| Compound | Space group | Method | Hole mass (harmonic mean over directions) [m_e] | Largest spin moment on one atom [μB] |
|---|---|---|---|---|
| Cr2Ag2SbS6 | C2/m | DFT (r2SCAN) | 0.993 | 2.755 |